DFT results

HfSnO4 (space group Cmmm, #65), temperature: 300 by Boltzmann equation in the hybrid HSE06 -> HSE06 lattice thermal conductivity κ_lat at 300 K, averaged over x, y and z 33.7 W/(m K), LTC in the most thermally resistive direction at 300 K from the phonon Boltzmann equation at the HSE06 level 25.48 W/(m K), max/min LTC anisotropy at 300 K (DFT-HSE06 + BTE) 1.88, average fractional linewidth Γ/ω at T = 300 K from the HSE06 phonon BTE 1.03 %, relative coherence contribution to the lattice thermal conductivity at 300 K (BTE, HSE06) 0.94 %